DFT results

formula	space group	functional	minimum Y–Ni interatomic distance [angstrom]	minimum Mg–Ni interatomic distance [angstrom]	minimum Y–Mg interatomic distance [angstrom]
Y11Mg9Ni4	Cmmm	DFT-r2SCAN	2.75	3.05	3.17